Computed values

- Li2Ga7 [Cm]: r²SCAN mean Bader charge (Li) 0.88 e, mean Bader charge (Ga) -0.25 e
- aluminium nitride [Fm-3m, no. 225]: r²SCAN mean Bader charge (Al) 2.54 e, mean Bader charge (N) -2.54 e